First-principles data

r2SCAN+rVV10 gives Cs₄OCl₂ [C2/m] an electron effective mass of 0.45 m_0.
r2SCAN+rVV10 predicts that Ac₂NdRb₃Te₆ [C2/m] has an electron effective mass of 0.52 m_0.